DFT results

ordered In1.5Ga0.5Sb (P-3m1) / PBEsol / unit-cell volume: 151.3 Å³ / number of atoms in the cell: 6
CsEr3Se5 (Pnma) / HSEsol / unit-cell volume: 1075 Å³ / number of atoms in the cell: 36
wurtzite GaP (P63mc) / r2SCAN / unit-cell volume (4 atoms): 81.02 Å³
Zr2V3N5 (R-3m) / PBEsol / unit-cell volume (hexagonal axes, Z = 3): 292.5 Å³
NiZrS2 (C2/m) / r2SCAN+rVV10 / unit-cell volume: 270.7 Å³ / number of atoms in the cell: 16 / volume per atom: 16.92 Å³
Li3WCo4O8 (C2/m) / PBE+U / unit-cell volume: 313.3 Å³ / number of atoms in the cell: 32
RbLiY2Se4 (Cmcm) / r2SCAN+rVV10 / unit-cell volume: 849.6 Å³ / number of formula units Z: 4
tetrafluoromethane (Fdd2) / HSE06+D3 / unit-cell volume: 558.6 Å³ / number of formula units Z: 8 / volume per atom: 13.96 Å³
Ag2Al2TeS3 (C2) / LDA / unit-cell volume: 353.9 Å³ / number of formula units Z: 2
AuCuIn2Te4 (I-42m) / optB88-vdW / unit-cell volume (Z = 2): 532.7 Å³ / volume per atom: 33.29 Å³
MgCd2SSe2 (Immm) / LDA / unit-cell volume: 247.0 Å³ / number of formula units Z: 2 / volume per atom: 20.58 Å³
NaMnAs (P4/nmm) / PBE / unit-cell volume: 119.9 Å³ / number of atoms in the cell: 6
Cr8HfTi7F48 (I4/mmm) / r2SCAN+U / unit-cell volume: 2013 Å³ / number of atoms in the cell: 128
ScAsSe (P4/nmm) / r2SCAN / unit-cell volume (Z = 2): 117.5 Å³
TaCoSi (F-43m) / r2SCAN+rVV10 / unit-cell volume: 174.1 Å³ / number of atoms in the cell: 12 / volume per atom: 14.51 Å³
CaPt2Si2 (I4/mmm) / PBEsol / unit-cell volume (10 atoms): 171.5 Å³ / volume per atom: 17.15 Å³
CaPd4Au8 (I4/mmm) / r2SCAN / unit-cell volume (Z = 2): 472.2 Å³
O3-lithium cobaltate / CHGNet 0.3.0+D3(BJ) (machine-learned potential) / unit-cell volume (hexagonal axes): 95.66 Å³ / number of formula units Z: 3 / volume per atom: 7.972 Å³
CrMnV2O8 (C2/m) / PBE+U / unit-cell volume (48 atoms): 599.5 Å³
B1 yttrium monoantimonide / r2SCAN / unit-cell volume (8 atoms): 239.5 Å³
Co3GeSi4 (R3) / MACE-MPA-0 (machine-learned potential) (remark: doubtful: it relaxed to a cell whose proportions differ from the given one's by over 8%) / unit-cell volume (hexagonal axes): 288.5 Å³ / number of formula units Z: 3 / volume per atom: 12.02 Å³
AlInGa2Sb3As (Pm) / PET-MAD-S 1.6 (machine-learned potential) / unit-cell volume: 231.4 Å³ / number of formula units Z: 1
wolframite-type ScNbO4 (P2/c) / HSE06 / unit-cell volume: 138.7 Å³ / number of formula units Z: 2
WRu2Co (P-6m2) / MACE-MPA-0 (machine-learned potential) / unit-cell volume: 55.07 Å³ / number of formula units Z: 1